Computed values

Calculations on Ga2InPSb2 in No. 8 with PET-OMat-S (machine-learned potential) yield a unit-cell volume of 348.1 Å³ and a number of formula units Z of 2.

Calculations on cesium ditungstate (Cs2W2O7) in No. 164 with r²SCAN yield a unit cell volume (Z = 1) of 295.2 Å³.

Calculations on Cs4Te3Se in Cmmm with r2SCAN+rVV10 yield a conventional cell volume of 1356 Å³, a number of formula units Z of 4 and a volume per atom of 42.39 Å³.

Calculations on CdSnGeZnO4 in No. 6 with r²SCAN yield a volume of the unit cell (8 atoms) of 116.2 Å³ and a volume per atom of 14.53 Å³.